Calculated properties

TaRhCo [#194], +3% biaxial strain in the (0001) plane, other dimensions held by HSE => calculated energy band gap 0.0 eV
diamond cubic silicon [#227], substitutional iridium ($\mathrm{Ir_{Si}}$), in the growth that favours it most by r²SCAN with HSE06 band edges => ΔE$_{f}$(q = +1) with the Fermi energy at the VBM 1.63 eV, ΔE$_{f}$(q = 0) with the Fermi energy at the VBM 2.17 eV, ΔE$_{f}$(q = -1) with the Fermi energy at the VBM 3.12 eV, ΔE$_{f}$(q = -2) with the Fermi energy at the VBM 4.58 eV
AlSiP [#160] by r²SCAN => max. longitudinal piezo coefficient e 0.04 C/m2, largest longitudinal piezoelectric modulus d 0.4 pC/N, highest shear-mode piezoelectric charge coefficient 0.9 pC/N, absolute value of the hydrostatic piezoelectric modulus d$_{h}$ 0.2 pC/N, maximum g$_{33}$ over all directions 4.5 mV m/N, largest squared thickness coupling factor 0.0 %
Mg2GeO4 [Imma], Mg on Ge's site by r²SCAN with HSE06 band edges => E(−1/−2) - E$_{VBM}$ 2.57 eV, E$_{CBM}$ - E(−1/−2) 2.36 eV